1. Cu4GaGe (space group Cmcm): r²SCAN mean Bader charge on copper atoms -0.05 e, mean Bader charge on gallium atoms 0.29 e, mean Bader charge on germanium atoms -0.07 e
2. γ-MoC (space group P-6m2), Pt substituting for Mo, 1 in 18: r²SCAN substitution energy 3.1 eV